First-principles data

Calculations on stannite-type CuMn2InSe4 (biaxially strained by -2.25% in the (001) plane, cell otherwise fixed) with SevenNet-0 (machine-learned potential) yield a lowest optical phonon at the zone centre (negative if imaginary) of 45.28 cm⁻¹.
With r²SCAN, we obtain for MgHfZr2 [R-3m, #166] a formation energy of 0.06 eV/atom.
With WC, we obtain for Ba3SrFe2S9 [P3m1, #156] (remark: not the ground state; doubtful: it includes the strain energy of another functional's geometry) a formation energy of -1.25 eV/atom.
Calculations on K2NpHfO6 [Fm-3m, #225] with r²SCAN yield an electron density of states mass of 12 m_e, an effective density of conduction states at 300 K of 1e+21 per cm³, a distance to the next conduction band of its spin of 0.00 eV, a hole density of states mass of 40 m_e, an effective density of valence states at 300 K of 6.4e+21 per cm³ and a distance to the next valence band of its spin of 0.46 eV.